BaLa5Sb6 (space group C2/m) by r²SCAN+rVV10 → plasma energy 2.38 eV, square root of the mean-square Fermi velocity 3.94 ×10⁵ m/s, product of resistivity and mean free path 38.3 ×10⁻¹⁶ Ω m², min. plasma freq. 2.36 eV, maximum plasma energy ħω_p 2.41 eV, best-axis ρλ 37.0 ×10⁻¹⁶ Ω m²